DFT results

clinopyroxene CaZnGe₂O₆, missing Zn atom | r²SCAN with HSE06 band edges | zero-phonon energy for electron capture at a centre of charge -1 2.83 eV | relaxation energy for electron capture in charge state -1 1.10 eV | average phonon energy for electron capture in charge state -1 63 meV | lower bound to the Huang-Rhys S factor for electron capture at a centre in charge state -1 17.6 | classical CC-diagram barrier to nonradiative electron trapping by a defect of charge -1 0.67 eV | emission maximum assuming radiative electron capture by a center of charge -1 1.72 eV
cubic Ba₃Sc₂Ir₂O₁₂ (Pn-3m, cubic) | r2SCAN meta-GGA | shear elastic modulus 93 GPa | Young's modulus (Y) 232 GPa
In2Ti2O7 (C2/m), Al on Ti's site | r²SCAN with HSE06 band edges | E_CBM - E(+2/+1) 4.00 eV | E(+1/0) - E_VBM 1.16 eV | E_CBM - E(+1/0) 3.71 eV | E(0/-1) - E_VBM 1.22 eV | E_CBM - E(0/-1) 3.64 eV
InTe (Fm-3m) | PBEsol + SOC | intrinsic resistivity at 300 K 19.0 micro-ohm cm